Calculations on monoclinic H$_{4}$CrO$_{2}$Br$_{2}$ (C2/m) with HLE16 yield a total spin moment of 4.00 μB/formula unit.
With r²SCAN+rVV10, we obtain for cubic WIn$_{2}$N$_{4}$ (Fd-3m) a total spin moment of 0.00 μB/formula unit.
Calculations on monoclinic Cr$_{9}$Cd$_{3}$AsS$_{15}$ (Pm) with DFT (r2SCAN) yield a total spin moment of 27.00 μB/formula unit.
Calculations on rhombohedral SrTl$_{2}$O$_{2}$ (R-3m) with optB86b-vdW yield a total spin moment of 0.00 μB/formula unit.
With r²SCAN+rVV10, we obtain for Cu3Br2Cl (C2/m) a total spin moment of 0.00 μB/formula unit.
With DFT (r2SCAN), we obtain for CrSeBr (C2/m) (remark: another spin order may be lower) a total spin moment of 3.0 μB/formula unit.
Calculations on tetragonal SnFe$_{2}$S$_{4}$ (I4) with DFT (r2SCAN) yield a total spin moment of 0.00 μB/formula unit.
With DFT (r2SCAN), we obtain for orthorhombic BeHf (Cmcm) (remark: the magnetic order is undecided) a total spin moment of 0.3 μB/formula unit.
With OFR2, we obtain for rhombohedral Pb$_{2}$RuBaO$_{6}$ (R-3) (remark: another spin order may be lower) a total spin moment of 1.93 μB/formula unit.
With DFT (r2SCAN), we obtain for W2Co3Si (P63/mmc) (remark: the magnetic order is undecided) a total spin moment of 0.8 μB/formula unit.
Calculations on tetragonal TcLaNa$_{14}$Si$_{4}$O$_{20}$ (I-4) with DFT (r2SCAN) yield a total spin moment of 0.00 μB/formula unit.
With DFT (r2SCAN), we obtain for tetragonal Co$_{3}$Fe$_{3}$La$_{2}$Ge$_{2}$ (P-4m2) a total spin moment of 11.75 μB/formula unit.
With hybrid DFT (HSE06), we obtain for monoclinic TaAuAgNaO$_{4}$ (P2/c) a total spin moment of 0.00 μB/formula unit.
With DFT-PBEsol, we obtain for K2MgSnSe2S2 (P-421m) a total spin moment of 0.00 μB/formula unit.
With DFT (r2SCAN), we obtain for Ba3RhAs (P3m1) a total spin moment of 0.00 μB/formula unit.
With DFT (LDA), we obtain for IrNiCu2 (P3m1) a total spin moment of 0.00 μB/formula unit.